Task: estimate the r2SCAN+rVV10 with HSE06 band edges result for Fe on K's site in K3BAs2 (C2/c) (site 8f at 0.2 0.45 0.98, in the growth that favours it most).
Answer: formation energy (E<sub>F</sub> = E<sub>g</sub>/2) 3.09 eV

Task: estimate the r2SCAN with HSE06 band edges result for a native Ag interstitial (Ag<sub>i</sub>) in AgCu<sub>2</sub>PS<sub>4</sub> (I-42m, tetragonal) (growth conditions giving the lowest defect formation energy) (remark: further charges may be stable).
Answer: formation energy (E<sub>F</sub> = E<sub>g</sub>/2) 1.97 eV

Q: What does r2SCAN+rVV10 with HSE06 band edges give for a missing Te atom (VTe) in Mg<sub>2</sub>Cd<sub>2</sub>Te<sub>3</sub>Se (C2, monoclinic) (Wyckoff 2a (0, 0.26, 0), at the chemical potential limit that most favors the defect) (remark: further charges may be stable)?
A: The formation energy (E<sub>F</sub> = E<sub>g</sub>/2) is 1.96 eV.

Q: What does r2SCAN with HSE06 band edges give for the H interstitial (H<sub>i</sub>) in monoclinic Bi<sub>4</sub>Ti<sub>3</sub>O<sub>12</sub> (growth conditions giving the lowest defect formation energy) (remark: further charges may be stable)?
A: The formation energy (E<sub>F</sub> = E<sub>g</sub>/2) is 0.43 eV.

Task: estimate the r2SCAN with HSE06 band edges result for Ge vacancy in SrGeO3 (P-1) (site 2i at 0.25 0.79 0.71, in the growth that favours it most).
Answer: formation energy (E<sub>F</sub> = E<sub>g</sub>/2) 4.26 eV

Q: What does r2SCAN with HSE06 band edges give for Y on Na's site in NaYRuH6 (F-43m) (in the growth that favours it most) (remark: further charges may be stable)?
A: The formation energy (E<sub>F</sub> = E<sub>g</sub>/2) is -1.91 eV.

Q: What does r2SCAN with HSE06 band edges give for C substituting for N (CN) in Mg<sub>2</sub>PN<sub>3</sub> (Cmc2<sub>1</sub>, orthorhombic) (Wyckoff 4a (0, 0.39, 0.12), at the chemical potential limit that most favors the defect)?
A: The formation energy (E<sub>F</sub> = E<sub>g</sub>/2) is 1.30 eV.

Q: What does r2SCAN with HSE06 band edges give for a missing Zn atom (VZn) in MgZn<sub>4</sub>Se<sub>5</sub> (P3m1, trigonal) (Wyckoff position 1b at (1/3, 2/3, 0.7), growth conditions that minimize the defect formation energy)?
A: The formation energy (E<sub>F</sub> = E<sub>g</sub>/2) is 1.11 eV.